Calculated properties

| Compound | Space group | Case | Method | Theoretical smallest direct gap [eV] |
|---|---|---|---|---|
| C10H8Br2I2N2Pd | P-1 | - | rVV10 | 1.728 |
| Sr2ZnAsBi | P21/m | - | HSE06 | 0.665 |
| MgGeP2O8 | C2/m | - | HSE06 | 5.786 |
| K3BO3 | P63/m | on the lattice of Tl3BO3 | HSE06 | 2.361 |